Computed values

| Compound | Space group | Method | Result |
|---|---|---|---|
| Fe1 Li3 N2 | Cmce | r2SCAN | volume of the unit cell 437.8 Å³; number of atoms in the cell 48 |
| Br1 Cd1 S2 Sb1 | C2/m | PBE | volume of the unit cell (20 atoms) 516.3 Å³ |
| ScPb2TaO6 | Pmm2 | MACE-MPA-0 (machine-learned potential) | volume of the unit cell (10 atoms) 142.3 Å³ |
| Mn4 Mo1 Ti3 | P4/mmm | r2SCAN | volume of the unit cell 106.4 Å³; number of atoms in the cell 8 |